Simulation summary

crystal  space group  theory  result
Cr4RuIr3  I4/mmm  r2SCAN with spin–orbit coupling  magnetocrystalline anisotropy energy per unit volume -14.3 MJ/m³; magnetocrystalline anisotropy (MCA) -2.4 meV per magnetic atom
Sr3RhO6  R-3  r2SCAN with spin–orbit coupling  magnetocrystalline anisotropy energy per unit volume 0.62 MJ/m³; magnetocrystalline anisotropy (MCA) 0.61 meV per magnetic atom
Mn3CoPt12  P4/mmm, no. 123  r2SCAN with spin–orbit coupling  magnetocrystalline anisotropy energy per unit volume 0.71 MJ/m³; magnetocrystalline anisotropy (MCA) 0.26 meV per magnetic atom; magnetocrystalline anisotropy field μ₀H_A 2.1 T; magnetic hardness parameter √(K/(μ₀M_s²)) 1.11; upper limit of the energy product 146 kJ/m³; net spin magnetization 0.86 T
Cr3Rh4  C2/m, no. 12  r2SCAN with spin–orbit coupling  magnetocrystalline anisotropy energy per unit volume 1.81 MJ/m³; magnetocrystalline anisotropy (MCA) 0.36 meV per magnetic atom; magnetocrystalline anisotropy field μ₀H_A 18 T; magnetic hardness parameter √(K/(μ₀M_s²)) 6.03; upper limit of the energy product 12 kJ/m³; net spin magnetization 0.25 T